First-principles data

Calculations on the copper vacancy (V_Cu) in Cu2S4SnZn (I-42m, #121) with DFT-HSE06 yield a transition level ε(0/1-) measured from the VBM of 0.07 eV and a transition level ε(0/1-) measured down from the CBM of 1.08 eV. Calculations on the oxygen vacancy (V_O) in BiCs5Mo4O16 (C2/c, #15) (8f site at (0.0, 0.08, 0.58), most favorable growth conditions for the defect) with r2SCAN with HSE06 band edges (remark: further charges may be stable) yield a formation energy (charge +2, Fermi level at VBM) of -4.33 eV, a formation energy (charge +1, Fermi level at VBM) of -1.30 eV and a formation energy (charge 0, Fermi level at VBM) of 2.18 eV. With DFT-r2SCAN, we obtain for MoN4Ti4 (I4/m, #87) a formation enthalpy of -1.63 eV atom⁻¹. Calculations on AgMo2O8Tl3 (P-3m1, #164) with r2SCAN+SOC yield a valence-band spin-orbit splitting ΔSO of 0.16 eV, a valence-band spin-splitting energy of 0.00 meV, a linear-in-k valence-band spin-splitting parameter of 0.00 eV Å, a conduction band spin-splitting energy of 0.00 meV and a spin-splitting coefficient α for conduction electrons of 0.00 eV Å. With DFT-r2SCAN, we obtain for Mg2Pt3Zr (P-3m1, #164) a DOS at the Fermi level (SOC included) of 0.46 per eV per atom and a cohesive energy per atom with spin-orbit coupling (SOC) of 5.01 eV atom⁻¹. Calculations on Ba2LaNbO6 (C2/m, #12) with DFT-r2SCAN yield a Froehlich coupling parameter of the electron polaron of 2.98, an e⁻ polaron binding energy of 203 meV, an electron polaron mass of 1.9 m_e and an effective longitudinal optical phonon frequency of 65 meV. Calculations on Ca2InIr2 (Immm, #71) with PET-OMAD-S (machine-learned potential) yield an incompressibility of 88 GPa. With DFT-PBEsol, we obtain for MgZrNi4 (F-43m) an incompressibility of 169 GPa.